DFT results

Task: estimate the PBEsol+DMFT result for V$_{3}$MoAl$_{2}$C$_{2}$ (#156).
Answer: electronic specific-heat coefficient γ 12.688 mJ/(mol K²)

In the lab, MoC (phase not stated) at ambient pressure shows a Sommerfeld coefficient of 4.4 mJ/(mol K²) (nearly stoichiometric, composition closest to 1:1).
Q: What does PBEsol+DMFT give for γ'-molybdenum monocarbide (MoC) (#194) (at 12 GPa)?
A: The electronic specific-heat coefficient γ is 1.468 mJ/(mol K²).

Q: What does PBEsol+DMFT give for B2 TiCo (Pm-3m) (+3% biaxial strain in the (110) plane, other dimensions held)?
A: The electronic specific-heat coefficient γ is 12.076 mJ/(mol K²).

Task: estimate the PBEsol+DMFT result for Cu7Co (Fm-3m) (remark: not the ground state).
Answer: electronic specific-heat coefficient γ 48.472 mJ/(mol K²)